## CaBi₂Se₄ [No. 166], absolute temperature 300 K
r2SCAN+rVV10 results
cubic-to-harmonic force ratio in percent at classical thermal displacements: 21
100 × τ_4ph⁻¹/τ_total⁻¹ for heat-carrying modes: 8
percentage contribution of tunneling to thermal conductivity: 6

## bismuth metaphosphate [No. 14], absolute temperature 300 K
r²SCAN results
cubic-to-harmonic force ratio in percent at classical thermal displacements: 13